According to r2SCAN+rVV10, La2Ga2Se (space group R-3m, rhombohedral) has an electrons per atom (filled shells, Ga 4p) of 2.2, a band centre from the Fermi level (filled shells, Ga 4p) of -2.33 eV, an electrons per atom (filled shells, Se 4p) of 4.5 and a band centre from the Fermi level (filled shells, Se 4p) of -3.96 eV.
At the r2SCAN+rVV10 level, C9H11IO3 (space group P-1) shows an electrons per atom (filled shells, C 2p) of 2.7, a band centre from the valence band top (filled shells, C 2p) of -4.87 eV, an electrons per atom (filled shells, H 1s) of 0.7, a band centre from the valence band top (filled shells, H 1s) of -5.19 eV, an electrons per atom (filled shells, O 2p) of 4.5 and a band centre from the valence band top (filled shells, O 2p) of -4.20 eV.
According to r²SCAN, Zr4AuC2S (space group P-6m2, hexagonal) has an electrons per atom (filled shells, Zr 4d) of 2.9, a band centre from the Fermi level (filled shells, Zr 4d) of -3.12 eV, an electrons per atom (filled shells, Au 5d) of 9.6, a band centre from the Fermi level (filled shells, Au 5d) of -4.80 eV, an electrons per atom (filled shells, C 2p) of 3.3 and a band centre from the Fermi level (filled shells, C 2p) of -3.37 eV.
According to r²SCAN, CrPd4Au (space group C2/m, monoclinic) has an electrons per atom (filled shells, Cr 3d) of 4.8, a band centre from the Fermi level (filled shells, Cr 3d) of -1.66 eV, an electrons per atom (filled shells, Pd 4d) of 9.4, a band centre from the Fermi level (filled shells, Pd 4d) of -2.51 eV, an electrons per atom (filled shells, Au 5d) of 9.7 and a band centre from the Fermi level (filled shells, Au 5d) of -4.42 eV.
According to r²SCAN, Ca2PtSnO6 (space group P21/c, monoclinic) has an electrons per atom (filled shells, O 2p) of 5.1 and a band centre from the valence band top (filled shells, O 2p) of -3.13 eV.
At the r²SCAN level, La2Rh4AgSb3 (space group P-4m2, tetragonal) shows an electrons per atom (filled shells, La 5d) of 2.1, a band centre from the Fermi level (filled shells, La 5d) of -2.50 eV, an electrons per atom (filled shells, La 4f) of 0.2, a band centre from the Fermi level (filled shells, La 4f) of -1.76 eV, an electrons per atom (filled shells, Rh 4d) of 8.5 and a band centre from the Fermi level (filled shells, Rh 4d) of -2.50 eV.
At the r²SCAN level, LaRhP2 (space group R-3m, rhombohedral) shows an electrons per atom (filled shells, La 5d) of 2.2, an electrons per atom (filled shells, La 4f) of 0.3, a band centre from the Fermi level (filled shells, La 4f) of -2.15 eV, an electrons per atom (filled shells, Rh 4d) of 8.2, a band centre from the Fermi level (filled shells, Rh 4d) of -3.63 eV and an electrons per atom (filled shells, P 3p) of 3.5.
According to r²SCAN, Au2RhIn (space group P4/mmm, tetragonal) has an electrons per atom (filled shells, Au 5d) of 9.7, a band centre from the Fermi level (filled shells, Au 5d) of -4.70 eV, an electrons per atom (filled shells, Rh 4d) of 8.6, a band centre from the Fermi level (filled shells, Rh 4d) of -1.79 eV, an electrons per atom (filled shells, In 5s) of 1.2 and a band centre from the Fermi level (filled shells, In 5s) of -6.23 eV.
According to r²SCAN, Ca2(Se2O5)(SeO3) (space group P-1) has an electrons per atom (filled shells, Se 4p) of 2.1, a band centre from the valence band top (filled shells, Se 4p) of -4.70 eV, an electrons per atom (filled shells, O 2p) of 5.0 and a band centre from the valence band top (filled shells, O 2p) of -2.53 eV.
At the r²SCAN level, Ag2Rh3O8 (space group C2/m, monoclinic) shows an electrons per atom (filled shells, Ag 4d) of 9.6, a band centre from the Fermi level (filled shells, Ag 4d) of -2.62 eV, an electrons per atom (filled shells, Rh 4d) of 6.9, a band centre from the Fermi level (filled shells, Rh 4d) of -3.49 eV, an electrons per atom (filled shells, O 2p) of 4.8 and a band centre from the Fermi level (filled shells, O 2p) of -4.04 eV.
According to r²SCAN, K2PaNpN4 (space group P2/m, monoclinic) has an electrons per atom (filled shells, K 3p) of 6.0, a band centre from the valence band top (filled shells, K 3p) of -14.86 eV, an electrons per atom (filled shells, Pa 6d) of 1.9, a band centre from the valence band top (filled shells, Pa 6d) of -3.21 eV, an electrons per atom (filled shells, Pa 5f) of 1.6 and a band centre from the valence band top (filled shells, Pa 5f) of -1.97 eV.
According to r²SCAN, L10 PtZn has an electrons per atom (filled shells, Pt 5d) of 9.3, a band centre from the Fermi level (filled shells, Pt 5d) of -3.38 eV, an electrons per atom (filled shells, Zn 3d) of 10 and a band centre from the Fermi level (filled shells, Zn 3d) of -7.41 eV.
At the r2SCAN+rVV10 level, C22H16Cl2N6O4 (space group P-1, triclinic) shows an electrons per atom (filled shells, N 2p) of 3.4, a band centre from the valence band top (filled shells, N 2p) of -3.38 eV, an electrons per atom (filled shells, Cl 3p) of 5.0 and a band centre from the valence band top (filled shells, Cl 3p) of -3.25 eV.
At the r²SCAN level, BaCaZrSnO6 (space group F-43m, cubic) shows an electrons per atom (filled shells, Sn 5p) of 0.9, a band centre from the valence band top (filled shells, Sn 5p) of -3.75 eV, an electrons per atom (filled shells, O 2p) of 5.1 and a band centre from the valence band top (filled shells, O 2p) of -1.81 eV.